Crystal & Symmetry & System & Functional & Result \\
\hline
ScTiCo$_4$ & F$\bar{4}$3m & - & r²SCAN & hull distance 41 meV per atom; cohesion energy 4.84 eV per atom; DOS at the Fermi level 0.88 per eV per atom; band value of the electronic specific heat coefficient 12.42 mJ/(mol K²); theoretical density 6.97 g/cm^3 \\
Ag$_4$Co$_3$IrTe$_8$ & R$\bar{3}$m & (0001) in-plane biaxial strain of -1% & PBEsol+DMFT & coefficient of the T-linear term in the electronic heat capacity 17.95 mJ/(mol K²) \\